Calculated properties

barium zinc oxysulfide (BaZnOS) (No. 186) was studied in r2SCAN+D3(BJ), where its static dielectric constant equals 11.4.
HgTeO₄ (No. 13) was studied in HSEsol, where its static dielectric constant equals 8.7.